Simulation summary

Y2ZnMnO6 (P2_1/c, No. 14) by r2SCAN+U -> net moment 0.30 μB per atom
K3RuCl2F6 (P-3m1, No. 164) by r2SCAN -> net moment 0.00 μB per atom
Ru3Co3Ni (I4mm, No. 107) by r2SCAN -> net moment 1.22 μB per atom
Heusler TiFe2Ga, +0.75% biaxial strain in the (001) plane by PBEsol -> net moment 0.22 μB per atom
Tl3MnCl5 (I4/mcm) by r2SCAN+U+rVV10 -> net moment 0.00 μB per atom
Ba5BiAs2 (I4/mcm) by r2SCAN+rVV10 -> net moment 0.12 μB per atom
Ba4Ru3OsO12 (R-3m) by r2SCAN -> net moment 0.00 μB per atom
Ra2CaReO6 (Fm-3m) by r2SCAN -> net moment 0.10 μB per atom
AlVSbO6 (P4_2nm, No. 102) by r2SCAN+U -> net moment 0.00 μB per atom
TiNiAl (P6_3/mmc, No. 194), on the lattice of TiPdAl by LDA -> net moment 0.00 μB per atom
Ti4Au3Sn2 (C2/m, No. 12) by r2SCAN -> net moment 0.00 μB per atom
Pb3MnO4 (P6_3/m, No. 176) by r2SCAN+U+rVV10 -> net moment 0.00 μB per atom